{"formula": "MoCoFe2", "sg": "P4/mmm", "xc": "PBEsol+SOC", "remark": "another spin order may be lower", "net moment per formula unit [μB]": 0.96}
{"formula": "Ca15Cu16ZnO32", "sg": "C2/m", "xc": "r²SCAN+U", "magnetic moment [μB per formula unit]": 0.00}
{"formula": "ErAuGe", "sg": "P6_3mc", "xc": "r2SCAN meta-GGA", "remark": "4f moments left out", "net moment [μB/formula unit]": 0.00}
{"formula": "Ce2S2Te", "sg": "P-3m1", "xc": "HSEsol", "remark": "other calculations of this phase find no net moment", "magnetic moment per formula unit [μB]": 2.0}
{"formula": "GdMg8Ag", "sg": "C2/m", "xc": "r2SCAN meta-GGA", "total spin moment per formula unit [μB]": 0.00}
{"formula": "Cr3Te2S2", "sg": "C2/m", "xc": "r2SCAN meta-GGA", "net magnetic moment [μB/formula unit]": 10.00}
{"formula": "Ir4Co6NiPtAl4", "sg": "Fmmm", "xc": "HSE06 hybrid DFT", "remark": "another spin order may be lower", "net moment m per formula unit [μB]": 13.69}
{"formula": "ScHfIrPtSb2", "sg": "Pmm2", "xc": "r²SCAN+rVV10", "net moment [μB/formula unit]": 0.00}
{"formula": "calcite-type CoCO3", "xc": "r2SCAN meta-GGA", "magnetic moment per formula unit [μB]": 0.00}
{"formula": "CoNiCl6", "sg": "R-3m", "xc": "r²SCAN+rVV10", "remark": "another spin order may be lower", "magnetic moment per formula unit [μB]": 1.00}
{"formula": "Mn3(AsO4)2", "sg": "P21/c", "xc": "r²SCAN+U", "magnetic moment [μB/formula unit]": 0.00}
{"formula": "MnPd3O4", "sg": "Pm-3n", "xc": "PBE+U", "total magnetic moment [μB/formula unit]": 0.00}
{"formula": "Ge2Si", "sg": "Imma", "xc": "r2SCAN meta-GGA", "total spin moment [μB per formula unit]": 0.00}
{"formula": "Pu4BiSb3", "sg": "Pm-3m", "xc": "HSE06 hybrid DFT", "remark": "another spin order may be lower", "magnetic moment per formula unit [μB]": 20.08}
{"formula": "ZnIBr", "sg": "Pmmn", "xc": "r²SCAN+D4", "net magnetic moment [μB/formula unit]": 0.00}
{"formula": "CdCr2Te4", "sg": "Fd-3m", "xc": "HSEsol", "magnetic moment [μB per formula unit]": 6.00}
{"formula": "SrVO3F", "sg": "Pnma", "xc": "r2SCAN meta-GGA", "total spin moment [μB/formula unit]": 0.00}
{"formula": "HfCrCo", "sg": "Amm2", "xc": "r2SCAN meta-GGA", "magnetic moment [μB/formula unit]": 2.10}
{"formula": "ilmenite TiFeO3", "sg": "R-3", "xc": "vdW-DF-C09", "magnetic moment [μB per formula unit]": 4.0}
{"formula": "Fe7Pb", "sg": "I4/mmm", "xc": "HSE06 hybrid DFT", "remark": "doubtful: it relaxed to a cell whose proportions differ from the given one's by over 8%; another spin order may be lower", "magnetic moment per formula unit [μB]": 20.57}
{"formula": "SrCa2I6", "sg": "C2/m", "xc": "r²SCAN+rVV10", "total magnetic moment [μB per formula unit]": 0.00}
{"formula": "Mn4SeS3", "sg": "P-6m2", "xc": "r2SCAN meta-GGA", "total magnetic moment per formula unit [μB]": 0.00}
{"formula": "Cu2SiO4", "sg": "I-42d", "xc": "GGA-PBEsol", "remark": "doubtful: two programs disagree under PBEsol; other calculations of this phase find no net moment", "total spin moment [μB per formula unit]": 1.26}
{"formula": "Zr5Al13Ge2", "sg": "C2/m", "xc": "r2SCAN meta-GGA", "net moment per formula unit [μB]": 0.00}